First-principles data

r2SCAN+SOC run on Pd2Sc2O7 (Fd-3m), positive charge carriers (holes) finished: peak relaxation-time-normalized power factor at 300 K = 23 ×10¹⁰ W/(m K² s), peak relaxation-time-normalized power factor at 600 K = 32 ×10¹⁰ W/(m K² s), peak relaxation-time-normalized power factor at 900 K = 32 ×10¹⁰ W/(m K² s)
r2SCAN+SOC run on K2AgSb (Cmcm), positive charge carriers (holes) (remark: The undoped crystal's own electrons and holes change the coefficient by 10 μV/K or more up to 10¹⁸ per cm³ at 900 K, and the second set's often at heavier doping and lower temperature too. Those values hang on the gap, and on giving electrons and holes the same relaxation time. r2SCAN usually makes a gap too narrow. HSE06 gives these bands a gap of 1.67 eV) finished: peak relaxation-time-normalized power factor at 300 K = 15 ×10¹⁰ W/(m K² s), peak relaxation-time-normalized power factor at 600 K = 26 ×10¹⁰ W/(m K² s), peak relaxation-time-normalized power factor at 900 K = 32 ×10¹⁰ W/(m K² s)
r2SCAN+SOC run on Bi4TeS5 (C2/m), electron carriers (remark: The undoped crystal's own electrons and holes change the coefficient by 10 μV/K or more up to 10¹⁸ per cm³ at 300 K, up to 10¹⁹ at 600 K and up to 10²⁰ at 900 K, and the second set's often at heavier doping and lower temperature too. Those values hang on the gap, and on giving electrons and holes the same relaxation time. r2SCAN usually makes a gap too narrow. HSE06 gives these bands a gap of 0.33 eV) finished: peak relaxation-time-normalized power factor at 300 K = 11 ×10¹⁰ W/(m K² s), peak relaxation-time-normalized power factor at 600 K = 23 ×10¹⁰ W/(m K² s)
r2SCAN+SOC run on KSb2(PO4)(SO4)2 (P-1), electron carriers finished: peak relaxation-time-normalized power factor at 300 K = 7.3 ×10¹⁰ W/(m K² s), peak relaxation-time-normalized power factor at 600 K = 14 ×10¹⁰ W/(m K² s), peak relaxation-time-normalized power factor at 900 K = 17 ×10¹⁰ W/(m K² s)